Simulation summary

r2SCAN+U shifted to the HSE06 gap predicts that orthorhombic PbCdNiO$_{4}$ [Imma, No. 74] has a calculated onset–gap separation (E$_{onset}$ − E$_{gap}$) of 1.09 eV, a photon energy hν at the 10 per micron onset of direct absorption of 2.92 eV, a coefficient of direct absorption for 589 nm light of 0.30 per μm and an ideal solar cell efficiency for a 0.5 μm thick absorber with direct absorption only of 10.5 %.